Simulation summary

LaCoSb$_2$ (space group #129) was studied in r²SCAN+rVV10, where its unit cell volume equals 195.2 Å³ and its number of formula units Z equals 2.
Rh$_3$CuTi$_4$ (space group #123) was studied in GGA-PBEsol, where its unit cell volume equals 114.7 Å³ and its number of formula units Z equals 1.
Within GGA-PBEsol, MgIn$_2$HfO$_6$ (space group #148) is found to have a unit cell volume (hexagonal axes) of 370.8 Å³ and a number of atoms in the cell of 30.
ZnAl (space group P4/nmm) was studied in GGA-PBEsol, where its unit cell volume equals 60.60 Å³ and its number of atoms in the cell equals 4.